Calculated properties

1. Hg2UO4 (space group R-3m): r²SCAN+rVV10 conventional cell volume (hexagonal axes) 335.6 Å³, number of formula units Z 3, volume per atom 15.98 Å³
2. rock-salt InN (space group Fm-3m): PBEsol conventional cell volume 99.96 Å³, number of formula units Z 4
3. TiSi2O6 (space group #5): SevenNet-0 (machine-learned potential) conventional cell volume 285.4 Å³, number of formula units Z 2
4. Sr2ZnMoO6 (space group #87): r2SCAN conventional cell volume (Z = 2) 248.2 Å³
5. CuIrPt2Ni4Al8 (space group #12): HSE06 conventional cell volume (Z = 2) 412.7 Å³, volume per atom 12.90 Å³
6. ZrNiSi2 (space group Pmn21): HSE06 conventional cell volume (Z = 2) 113.4 Å³
7. scandium oxide (Sc2O3) (space group #61): rigid-ion Morse (force field) conventional cell volume 462.6 Å³, number of formula units Z 8
8. Zn2InN (space group #194): r²SCAN+D3(BJ) conventional cell volume (8 atoms) 119.7 Å³
9. Cs2NaAlCl6 (space group #225): PBEsol conventional cell volume (Z = 4) 1061 Å³
10. Bi2Sb2STe5 (space group Cm): PET-MAD-S 1.6 (machine-learned potential) conventional cell volume 678.0 Å³, number of formula units Z 2
11. Hf5Al2C3 (space group #166): r2SCAN conventional cell volume (hexagonal axes, Z = 3) 473.1 Å³, volume per atom 15.77 Å³
12. MgYAu2 (space group #123): PBEsol conventional cell volume 79.80 Å³, number of atoms in the cell 4, volume per atom 19.95 Å³
13. ZrTi2PdO (space group #140): SevenNet-l3i5 (machine-learned potential) conventional cell volume (Z = 4) 298.1 Å³, volume per atom 14.90 Å³
14. Ca3SiO4(O2) (space group #15): r²SCAN+rVV10 conventional cell volume 516.4 Å³, number of formula units Z 4, volume per atom 12.91 Å³
15. LiCoSi2 (space group #225): r2SCAN conventional cell volume (16 atoms) 173.3 Å³, volume per atom 10.83 Å³
16. Ba2Ru3O9(OH) (space group P212121): r2SCAN conventional cell volume 857.6 Å³, number of atoms in the cell 64, volume per atom 13.40 Å³
17. MoWFe6Si4 (space group #139): GAM conventional cell volume 263.1 Å³, number of formula units Z 2
18. silver selenate (Ag2SeO4) (space group #70): PBEsol conventional cell volume 812.2 Å³, number of atoms in the cell 56
19. antifluorite sodium sulfide: PBEsol conventional cell volume 273.4 Å³, number of formula units Z 4
20. CsCl-type rubidium chloride: r²SCAN+rVV10 conventional cell volume (Z = 1) 58.68 Å³
21. La2GeBr2 (space group #166): optB88-vdW conventional cell volume (hexagonal axes) 508.2 Å³, number of formula units Z 3
22. cubic aluminum phosphide: PBEsol conventional cell volume (8 atoms) 163.8 Å³, volume per atom 20.47 Å³
23. In2Al2P3As (space group #115): SevenNet-l3i5 (machine-learned potential) conventional cell volume 194.7 Å³, number of atoms in the cell 8, volume per atom 24.34 Å³
24. rubidium tetrafluoroberyllate (Rb2BeF4) (space group #70): r2SCAN conventional cell volume (56 atoms) 1019 Å³